{"formula": "CdZnSe2", "sg": "I-42d", "case": "Ni replacing Zn (Ni(Zn))", "xc": "r2SCAN+rVV10 with HSE06 band edges", "number of unpaired electrons per defect of charge +1": 3, "number of unpaired electrons per defect of charge 0": 2, "number of unpaired electrons per defect of charge -1": 1}
{"formula": "C (carbon)", "sg": "Fd-3m", "case": "substitutional Ir impurity (Ir(C))", "xc": "r2SCAN with HSE06 band edges", "number of unpaired electrons per defect of charge +1": 0.00, "number of unpaired electrons per defect of charge 0": 1, "number of unpaired electrons per defect of charge -1": 0.00}
{"formula": "K6Na3GaSb4", "sg": "P63/mmc", "case": "Na vacancy", "xc": "r2SCAN+rVV10 with HSE06 band edges", "remark": "further charges may be stable", "number of unpaired electrons per defect of charge 0": 1, "number of unpaired electrons per defect of charge -1": 0.00}
{"formula": "LaTaO4 (lanthanum tantalate)", "sg": "Cmc21", "case": "Cl replacing O (Cl(O)), crystallographic site 4a located at 0, 0.09, 0.58", "xc": "r2SCAN with HSE06 band edges", "remark": "further charges may be stable; The perfect crystal gains by a distortion that a defect or a carrier set off in another calculation, so it is probably unstable at 0 K, and these numbers are for the undistorted form", "number of unpaired electrons per defect of charge +1": 0.00, "number of unpaired electrons per defect of charge 0": 1}
{"formula": "Ra2B5O9I", "sg": "Pnn2", "case": "B self-interstitial (B(i))", "xc": "r2SCAN with HSE06 band edges", "number of unpaired electrons per defect of charge +3": 0.00, "number of unpaired electrons per defect of charge +2": 1, "number of unpaired electrons per defect of charge +1": 0.00, "number of unpaired electrons per defect of charge 0": 1, "number of unpaired electrons per defect of charge -1": 2, "number of unpaired electrons per defect of charge -2": 3}
{"formula": "MgZnSe2", "sg": "Cm", "case": "Li on Zn's site, site 2a at 0.75 0 0.25", "xc": "r2SCAN+rVV10 with HSE06 band edges", "remark": "further charges may be stable", "number of unpaired electrons per defect of charge 0": 1, "number of unpaired electrons per defect of charge -1": 0.00}
{"formula": "ScInF4", "sg": "C2/c", "case": "interstitial F", "xc": "r2SCAN with HSE06 band edges", "number of unpaired electrons per defect of charge +1": 0.00, "number of unpaired electrons per defect of charge 0": 1, "number of unpaired electrons per defect of charge -1": 0.00}
{"formula": "NaZnPO4 (sodium zinc phosphate)", "sg": "P21/c", "case": "Zn self-interstitial (Zn(i))", "xc": "r2SCAN with HSE06 band edges", "remark": "further charges may be stable", "number of unpaired electrons per defect of charge +2": 0.00, "number of unpaired electrons per defect of charge +1": 1, "number of unpaired electrons per defect of charge 0": 0.00}